Simulation summary

r²SCAN+rVV10 gives C14H14O2S (Pc) a stiffness matrix element C44 of 7.6 GPa, a stiffness matrix element C55 of 7.0 GPa, a stiffness matrix element C66 of 4.8 GPa, a stiffness matrix element C15 of 0.4 GPa, a stiffness matrix element C25 of 0.6 GPa and a stiffness matrix element C35 of -2.5 GPa.
r2SCAN meta-GGA predicts that Ca6Au5 (Immm) has a stiffness matrix element C11 of 70.2 GPa, a stiffness matrix element C12 of 34.4 GPa, a stiffness matrix element C13 of 37.4 GPa, a stiffness matrix element C22 of 75.8 GPa, a stiffness matrix element C23 of 30.5 GPa and a stiffness matrix element C33 of 69.0 GPa.
r2SCAN meta-GGA predicts that Y2Co2In2C (C2/m) has a stiffness matrix element C46 of 2.5 GPa.
r2SCAN meta-GGA predicts that BaLa2RuO7 (P21/c) has a stiffness matrix element C11 of 137 GPa, a stiffness matrix element C12 of 62.5 GPa, a stiffness matrix element C13 of 70.1 GPa, a stiffness matrix element C22 of 178 GPa, a stiffness matrix element C23 of 72.0 GPa and a stiffness matrix element C33 of 195 GPa.
r2SCAN meta-GGA gives Ba2Pd6AgGe (C2/m) a stiffness matrix element C46 of -4.9 GPa.
r2SCAN meta-GGA predicts that Ca13Mg2 (P-1) has a stiffness matrix element C44 of 17.3 GPa, a stiffness matrix element C55 of 12.1 GPa, a stiffness matrix element C66 of 11.0 GPa, a stiffness matrix element C14 of -0.5 GPa, a stiffness matrix element C15 of 7.0 GPa and a stiffness matrix element C16 of -1.3 GPa.
r2SCAN meta-GGA predicts that Ca7NbSi2N9 (P21/m) has a stiffness matrix element C11 of 192 GPa, a stiffness matrix element C12 of 55.5 GPa, a stiffness matrix element C13 of 82.7 GPa, a stiffness matrix element C22 of 217 GPa, a stiffness matrix element C23 of 47.0 GPa and a stiffness matrix element C33 of 204 GPa.
r2SCAN meta-GGA predicts that Ru3IrGa4 (Pmmm) has a stiffness matrix element C11 of 346 GPa, a stiffness matrix element C12 of 173 GPa, a stiffness matrix element C13 of 173 GPa, a stiffness matrix element C22 of 373 GPa, a stiffness matrix element C23 of 148 GPa and a stiffness matrix element C33 of 374 GPa.
r2SCAN meta-GGA predicts that Zr2Ga (P-62m) has a stiffness matrix element C11 of 189 GPa, a stiffness matrix element C12 of 69.5 GPa, a stiffness matrix element C13 of 82.1 GPa, a stiffness matrix element C33 of 156 GPa and a stiffness matrix element C44 of 65.1 GPa.
r2SCAN meta-GGA gives Ni5Pd (Pmmn) a stiffness matrix element C44 of 64.2 GPa, a stiffness matrix element C55 of 128 GPa and a stiffness matrix element C66 of 122 GPa.
r2SCAN meta-GGA gives Zr6RhZn5 (Immm) a stiffness matrix element C11 of 192 GPa, a stiffness matrix element C12 of 106 GPa, a stiffness matrix element C13 of 68.1 GPa, a stiffness matrix element C22 of 155 GPa, a stiffness matrix element C23 of 106 GPa and a stiffness matrix element C33 of 193 GPa.
r2SCAN meta-GGA gives Sc2PS (R-3m) a stiffness matrix element C11 of 194 GPa, a stiffness matrix element C12 of 50.9 GPa, a stiffness matrix element C13 of 63.3 GPa, a stiffness matrix element C33 of 173 GPa, a stiffness matrix element C44 of 84.1 GPa and a stiffness matrix element C14 of 18.7 GPa.
r2SCAN meta-GGA gives defect chalcopyrite HgAl2Se4 (I-4) a stiffness matrix element C11 of 55.9 GPa, a stiffness matrix element C12 of 24.7 GPa, a stiffness matrix element C13 of 32.1 GPa, a stiffness matrix element C33 of 56.3 GPa, a stiffness matrix element C44 of 30.5 GPa and a stiffness matrix element C66 of 27.1 GPa.
r2SCAN meta-GGA predicts that Cs3PO3S (P21/m) has a stiffness matrix element C46 of -0.3 GPa.
r²SCAN+rVV10 predicts that C16H10FNOS (P-1) has a stiffness matrix element C24 of 3.0 GPa, a stiffness matrix element C25 of 0.6 GPa, a stiffness matrix element C26 of -0.5 GPa, a stiffness matrix element C34 of 3.3 GPa, a stiffness matrix element C35 of 2.9 GPa and a stiffness matrix element C36 of -1.9 GPa.
r2SCAN meta-GGA predicts that Rh3PdGe2 (Pmc21) has a stiffness matrix element C11 of 297 GPa, a stiffness matrix element C12 of 186 GPa, a stiffness matrix element C13 of 167 GPa, a stiffness matrix element C22 of 318 GPa, a stiffness matrix element C23 of 172 GPa and a stiffness matrix element C33 of 195 GPa.